Computed values

We ran DFT-LDA on the chromium nitride Cr3N in P-6m2 and found that its magnetic moment per formula unit is 0.00 μB.

When the Co-Ni-Pd compound Co4NiPd3 in R-3m is calculated with GGA-PBEsol (remark: another spin order may be lower), the net magnetic moment is 8.87 μB per formula unit.

We ran r²SCAN on the barium strontium tin silicide Ba3SrSn3Si in Pmn21 and found that its net magnetic moment is 0.00 μB per formula unit.

When the Y-Hg compound YHg2 in P6/mmm is calculated with r²SCAN, the magnetic moment is 0.2 μB/formula unit.

We ran GGA-PBEsol on C8Si7V in P3m1 and found that its total spin moment per formula unit is 0.49 μB.

When Sr2MnAs2 in Cmcm is calculated with GGA-PBE, the net magnetisation per formula unit is 0.00 μ_B.

When the calcium ruthenium oxide CaRuO4 in I41/amd is calculated with DFT-LDA, the magnetic moment per formula unit is 0.00 μB.

When B2 RuTa in Pm-3m is calculated with r²SCAN, the magnetic moment per formula unit is 0.5 μB.

We ran PBEsol+SOC on Ba2CoO2S2Zn in P3m1 (remark: another spin order may be lower) and found that its total spin moment is 3.00 μB per formula unit.

When the Ni-Au-Cu compound Ni2AuCu in Cmmm is calculated with GGA-PBEsol (remark: another spin order may be lower), the net magnetic moment is 0.51 μB/formula unit.

When the sodium cerium nickel fluoride NaCeNiF6 in P-31c is calculated with r2SCAN+U, the magnetic moment per formula unit is 0.00 μB.

When CoGe3Lu8O20 in P1 is calculated with r²SCAN, the net magnetic moment is 0.00 μB/formula unit.

We ran PBEsol+SOC on the Fe-Co compound Fe7Co2 in P-3m1 and found that its net moment per formula unit is 20.55 μB.

When inverse spinel NiFe2O4 in Imma is calculated with PBE0, the magnetic moment is 2.00 μB/formula unit.

When the manganese vanadium oxide MnV3O6 in P1 is calculated with r2SCAN+U, the net magnetic moment is 0.00 μB/formula unit.

When the Mn-Pd-Au compound Mn2Pd3Au3 in Pmmm is calculated with HISS (remark: another spin order may be lower), the net magnetic moment is 9.64 μB per formula unit.

When AlBBaF2O3 in P63/m is calculated with r²SCAN, the total spin moment per formula unit is 0.00 μB.

We ran r²SCAN on the neodymium nickel arsenide NdNi2As2 in I4/mmm (remark: 4f moments left out) and found that its net magnetic moment is 0.00 μB per formula unit.

We ran r²SCAN on the cesium lithium germanide Cs7LiGe8 in Pa-3 and found that its net magnetisation per formula unit is 0.00 μ_B.

We ran r²SCAN on edgarbaileyite (Hg6O7Si2) and found that its total spin moment is 0.00 μB/formula unit.

We ran r²SCAN on Ba3C3CoN3 in P63/m and found that its total magnetic moment is 0.00 μB/formula unit.

We ran r2SCAN+rVV10 on Ag2HgSnTe3S in Cm and found that its net magnetic moment is 0.00 μB per formula unit.

When BBeSSc2 in P-6m2 is calculated with r²SCAN, the net moment is 0.00 μB/formula unit.

We ran r²SCAN on the titanium aluminum carbide Ti6Al2C in Fm-3m and found that its magnetic moment per formula unit is 2.29 μB.